{"compound": "GaIn₂BiI₆", "space_group": "R3", "method": "r²SCAN+rVV10", "cell volume (hexagonal axes) [Å³]": 1280, "number of formula units Z": 3, "volume per atom [Å³]": 42.66}
{"compound": "Tl6SeI4", "space_group": "P4/mnc", "method": "HSEsol", "volume of the unit cell (Z = 2) [Å³]": 805.0}
{"compound": "Ge3SiC6", "space_group": "R3m", "method": "r²SCAN+rVV10", "volume of the unit cell (hexagonal axes) [Å³]": 324.2, "number of formula units Z": 3}
{"compound": "VMnN₂", "space_group": "R3̄m", "method": "SevenNet-l3i5 (machine-learned potential)", "unit-cell volume (hexagonal axes) [Å³]": 105.0, "number of formula units Z": 3, "volume per atom [Å³]": 8.752}
{"compound": "Cu₅Ni₂Ru", "space_group": "C2/m", "method": "MACE-MPA-0 (machine-learned potential)", "unit cell volume (16 atoms) [Å³]": 192.1}
{"compound": "CuAu₂", "space_group": "P3̄m1", "method": "PBE", "unit cell volume [Å³]": 49.33, "number of formula units Z": 1}
{"compound": "GaAl₃In₃P₂As₅", "space_group": "Cm", "method": "r²SCAN+D3(BJ)-ATM", "cell volume V (Z = 2) [Å³]": 674.3}
{"compound": "CrCdInF6", "space_group": "P312", "method": "PET-OMat-S (machine-learned potential)", "unit cell volume (Z = 1) [Å³]": 163.2}